Simulation summary

crystal  space group  method  result
Ba3Mn2NbO9  C2/m, monoclinic  r2SCAN+U  largest spin moment within a sphere 3.08 μB
Co3La  Pmmn, orthorhombic  r2SCAN meta-GGA  largest spin moment within a sphere 1.85 μB; best other order less best altermagnet -258 meV per magnetic atom
ScCo3Ru3P4  P-6m2  r2SCAN meta-GGA  largest spin moment within a sphere 0.76 μB
Mn2SiY  R3m, rhombohedral  r2SCAN meta-GGA  largest spin moment within a sphere 3.35 μB
PdTiV2  P42/mmc, tetragonal  r2SCAN meta-GGA  largest spin moment within a sphere 1.00 μB
Cr3Si3V2  Ibam, orthorhombic  r2SCAN meta-GGA  largest spin moment within a sphere 2.25 μB; mean spin splitting in the top 1 eV of filled states 0.031 eV; mean spin splitting in the bottom 1 eV of empty states 0.052 eV; largest spin polarisation of a current 7 %; best other order less best altermagnet 0.6 meV per magnetic atom
Fe3Ga2Mn4  P-1, triclinic  r2SCAN meta-GGA  largest spin moment within a sphere 3.53 μB
Cs3NaO8Tc2  C2/m, monoclinic  r2SCAN meta-GGA  largest spin moment within a sphere 0.40 μB